Calculated properties

tantalum(IV) oxide (TaO2) [Pbca, no. 61], n-type carriers; HSE06+SOC; peak relaxation-time-normalized power factor at 300 K 3.5 ×10¹⁰ W/(m K² s); peak relaxation-time-normalized power factor at 600 K 9.8 ×10¹⁰ W/(m K² s); peak relaxation-time-normalized power factor at 900 K 18 ×10¹⁰ W/(m K² s)
cesium silicofluoride (Cs2SiF6) [Fm-3m, no. 225], p-type carriers; r²SCAN+SOC (remark: The holes are so heavy that they may hop rather than move in bands, which the calculation assumes); peak relaxation-time-normalized power factor at 300 K 0.93 ×10¹⁰ W/(m K² s); peak relaxation-time-normalized power factor at 600 K 0.55 ×10¹⁰ W/(m K² s); peak relaxation-time-normalized power factor at 900 K 0.42 ×10¹⁰ W/(m K² s)
HfCuTlSe3 [Cmcm, no. 63], p-type carriers; HSE06+SOC; peak relaxation-time-normalized power factor at 300 K 7.5 ×10¹⁰ W/(m K² s); peak relaxation-time-normalized power factor at 600 K 15 ×10¹⁰ W/(m K² s); peak relaxation-time-normalized power factor at 900 K 23 ×10¹⁰ W/(m K² s)
TmNaS2 [R-3m, no. 166], p-type carriers; r²SCAN+SOC; peak τ-scaled power factor σS²/τ at 300 K under the constraint abs(S) ≥ 100 μV K⁻¹ 10 ×10¹⁰ W/(m K² s)